## NaSr4B3N6 (Im-3m)
DFT (PBEsol) results
cell volume V (Z = 2): 419.4 Å³

## Ge4 Si2 Ti3 (C222, #21)
DFT (PBEsol) results
cell volume V: 268.5 Å³
number of atoms in the cell: 18

## moncheite (PtTe2)
revPBE results
cell volume V: 82.46 Å³
number of atoms in the cell: 3

## Ag4 Ba1 Se6 Sr3 (Cm, #8)
DFT (r2SCAN) results
cell volume V (28 atoms): 743.6 Å³
volume per atom: 26.56 Å³

## Ce1 P2 Ru2 (I4/mmm, #139)
PET-OMat-S (machine-learned potential) results
cell volume V: 162.1 Å³
number of atoms in the cell: 10

## Ag2 Ni1 Zn1 (P4/mmm, #123)
MACE-MPA-0 (machine-learned potential) results
cell volume V: 60.72 Å³
number of formula units Z: 1
volume per atom: 15.18 Å³

## Ag2 Y3 Zn4 (C2/m, #12)
DFT (r2SCAN) results
cell volume V: 372.8 Å³
number of atoms in the cell: 18

## ZrBi2 (Pnma)
DFT (r2SCAN) results
cell volume V (Z = 4): 323.6 Å³
volume per atom: 26.97 Å³